First-principles data

| Compound | Symmetry | System | Functional | Electron mobility at 300 K (AMSET) [cm²/Vs] | AMSET electron mobility along the second-best axis at 300 K [cm²/Vs] | Polar optical phonon (POP) fraction of intrinsic electron scattering at 300 K [%] | Polar optical phonon scattering rate of electrons in the pure crystal at 300 K [per ps] | Electron mobility at n = 10¹⁹ cm⁻³ and 300 K (AMSET) [cm²/Vs] | σ (AMSET, n_e = 10¹⁹ cm⁻³, T = 300 K) [S/cm] |
|---|---|---|---|---|---|---|---|---|---|
| GeO₂ (germania) | Pa3̄ | temperature: 300, bands: hse06, carriers: electrons, doping: 19 | AMSET (r2SCAN's bands fitted to HSE06's, with spin-orbit coupling) | 535 | 535 | 92 | 13.4 | 302 | 483 |